α-Si₃N₄ (space group P31c), zinc atom occupying a silicon lattice site (site 1 of 2), 1 in 12 by HSE06 (remark: doubtful: it includes the strain energy of another functional's geometry) → substitutional energy 7.33 eV
Be₂SnGeAs₄ (space group I4̄), gallium atom occupying a germanium lattice site, 1 in 4 by r²SCAN+rVV10 → substitutional energy -0.18 eV